Crystal & Theory & Remark & Electron injection barrier [eV] & Hole injection barrier [eV] \\
\hline
ErAs on SiGe(110) & r2SCAN with HSE06 band edges & this method failed its lab check; 4f levels left out & 0.65 & 0.38 \\
Ti2In5/GaN (10-10) contact & r2SCAN with HSE06 band edges & this method failed its lab check & 0.87 & 2.28 \\